magnesium iron rhodium oxide MgFeRhO4 in P4122, absolute temperature 300 K; r2SCAN+U; heat-carrier mean free path (median) 190 nm; thermal-conductivity-weighted median phonon group velocity 3.7 km/s; median relaxation time of heat-carrying phonons 45 ps
PtPdLa2Ge2N2 in P-4m2; HSE06; near-Fermi-level density of states (DOS, window half-width ≈ 0.2 eV) 0.296 states/eV per atom
silver lead fluoride AgPbF4 in I4/mcm; r²SCAN; shear modulus 20.2 GPa; Young modulus 55.1 GPa; lateral contraction ratio ν 0.36; ρ_calc 6.83 g/cc; bulk modulus −V(∂P/∂V) 66.1 GPa; universal anisotropy 0.14
La3RuZn2 in P4/mmm; LDA; near-Fermi-level density of states (DOS, window half-width ≈ 0.2 eV) 1.133 states/eV per atom
a-Sb35Te65; r2SCAN+rVV10 (remark: a learned potential made the glass); density d 5.90 g/cc
L12 Ni3Si(110) deposited on tetragonal TiAlN2(001) [rock salt (100)]; r2SCAN+rVV10; interfacial work of separation 3.51 J m⁻²; minimum interfacial distance 1.90 Å; work function of Ni3Si minus that of TiAlN2 2.75 eV
As4S4 in C2/c; r2SCAN+rVV10; ⟨q_Bader⟩(As) 0.57 e; ⟨q_Bader⟩(S) -0.57 e
ScNi3Ge2 in P63/mmc; r²SCAN; magnitude of e²qQ/h at the Ge site 24.7 MHz; highest zero-field quadrupole resonance frequency of the Ge nuclei 4.11 MHz
Mg-Rh-Ir-In compound MgRhIrIn in F-43m, 193Ir Mössbauer spectroscopy; r²SCAN; Ir isomer shift relative to Ir metal -1.03 mm/s; quadrupole splitting (QS) at the Ir site 0.00 mm/s
ZrAuZn4 in P6/mmm, -0.8% biaxial strain in the (11-20) plane; r²SCAN; V/N 16 Å³ per atom
C6H8CdN10O2 in Fdd2; r2SCAN+rVV10; ⟨q_Bader⟩(Cd) 1.36 e; ⟨q_Bader⟩(C) 1.00 e; ⟨q_Bader⟩(O) -1.24 e; ⟨q_Bader⟩(N) -0.64 e; ⟨q_Bader⟩(H) 0.19 e
potassium lithium neptunium selenide K3LiNp2Se6 in C2/m; r2SCAN+rVV10; hull distance 2 meV atom⁻¹; cohesive energy (E_coh) 4.15 eV/atom; ρ_calc 5.20 g/cc; DFT+SOC formation energy -1.606 eV/atom
calcium magnesium bismuth iodide CaMgBiI in R-3m; PET-OMat-S+D3(BJ) (machine-learned potential); ΔH_f -1.0 eV/atom
MnCo3Si4 in R3, (10-11) surface; r²SCAN; surface energy 1.9 J m⁻²
MgB2C2 in Pnnm, conduction-band electrons; HSE06 with spin–orbit coupling; (S²σ/τ)_max at T = 300 K subject to abs(S) ≥ 100 μV/K 17 ×10¹⁰ W/(m K² s)
Ca-Mg-Ga compound CaMgGa2 in Pnma; r²SCAN; bare Drude plasma energy 3.43 eV; smallest principal value of unscreened ħω_p 2.96 eV; energy of the lowest plasmon mode 12.36 eV; solar absorptance at zero transmittance 43 %; visible light transmittance of a 10 nm film 28 %; width of the hyperbolic region 0.00 eV
NpNaCO5 in Pmn21; LDA+U; total magnetic moment per atom 0.2 μ_B/atom
cesium thallium calcium chloride Cs2TlCa2Cl7 in I4/mmm; r2SCAN+rVV10 shifted to the HSE06 gap; refractive index in the long-wavelength limit 1.69; optical permittivity ε_opt 2.86; n(589 nm) 1.72; birefringence Δn at long wavelengths 0.004; 589 nm birefringence 0.004; Abbe's number 38
molybdenum manganese carbide Mo3Mn3C in Fd-3m; r²SCAN; molybdenum site moment -0.15 Bohr magnetons; carbon site moment 0.04 Bohr magnetons
BaCa2As2O8 in R-3, positive charge carriers (holes); HSE06 with spin–orbit coupling (remark: The holes are so heavy that they may hop rather than move in bands, which the calculation assumes); maximum power factor divided by relaxation time at 300 K 14 ×10¹⁰ W/(m K² s); maximum power factor divided by relaxation time at 600 K 14 ×10¹⁰ W/(m K² s); maximum power factor divided by relaxation time at 900 K 13 ×10¹⁰ W/(m K² s)
Hf2Ni6Pt in C2/m; r²SCAN; Hf-site field-gradient asymmetry parameter 0.87
yttrium bismuth tantalum oxide YBi2TaO8 in Cmmm; r²SCAN; bare Drude plasma energy 1.66 eV; smallest principal value of unscreened ħω_p 0.89 eV; energy of the lowest plasmon mode 1.46 eV; optical transparency window width ΔE above the plasmon 0.88 eV; solar absorptance at zero transmittance 77 %; visible light transmittance of a 10 nm film 84 %
hafnium zirconium oxide HfZrO4 in Pc, strontium substitutional on hafnium neighboring a lanthanum substitutional on zirconium, ordered alloy; PBE0 (remark: the host may rearrange around La_Zr–Sr_Hf(+2); the host may rearrange around Sr_Hf(+2)); binding energy (> 0 is attractive) for La_Zr^{×} + Sr_Hf^{••} -> (La_Zr-Sr_Hf)^{••} 0.17 eV
(010) ZrHf3C2N2 surface in C2/m, 4.9 Å thin film; r2SCAN+SOC (remark: doubtful: it includes the strain energy of another functional's geometry); surface energy 3.5 J m⁻²
La2Cr3Si in P63/mmc, on the lattice of U2Cr3Si; MS0; calculated energy band gap 0.0 eV
CaZn2Ga in Pnma, (211) surface; r²SCAN (remark: perhaps lowered by a distortion); surface energy 0.9 J m⁻²
Sr-Pd-Al compound SrPdAl4 in Cmcm; r²SCAN; CIELAB lightness L* 83; a* 2; CIE b* 0.00; chroma C* 2
Co4Ni4Ir in I4/mmm; r²SCAN; mean Bader basin volume V_Bader of Co 10.4 Å³; mean Bader basin volume V_Bader of Ni 10.5 Å³; mean Bader basin volume V_Bader of Ir 16.3 Å³
Ir3NiAu in P2/m, 1 + 1 superlattice; PBEsol+DMFT; maximum dynamically screened moment of a d shell in the paramagnetic state 0.295 Bohr magnetons; largest instantaneous d-shell magnetic moment 1.038 Bohr magnetons; quasiparticle mass renormalisation 1.317
La-Ru-Cu compound La2RuCu3 in Cm, 99Ru Mössbauer spectroscopy; r²SCAN; Ru isomer shift relative to Ru metal -0.03 mm/s; ruthenium nuclear quadrupole coupling e²Qq -0.62 mm/s; EFG tensor eigenvalue V_zz for Ru -8.06 ×10²¹ V/m²; Ru-site field-gradient asymmetry parameter 0.13
Hf3Zr2Co2 in C2/m; r²SCAN; elastic modulus c44 48.0 GPa; elastic modulus c55 37.3 GPa; elastic modulus c66 56.5 GPa; elastic modulus c15 2.4 GPa; elastic modulus c25 1.9 GPa; elastic modulus c35 2.7 GPa
sodium chromium hafnium telluride Na2CrHf2Te6 in C2/m; r2SCAN+rVV10; total magnetic moment per atom 0.4 μ_B/atom